First-principles data

According to r2SCAN, Na2MgHfSe4 [P2/m] has a VB1–VB2 splitting of 0.02 eV.

At the r2SCAN+rVV10 level, Rb6SeBr2Cl2 [C2/m] shows a VB1–VB2 splitting of 0.00 eV.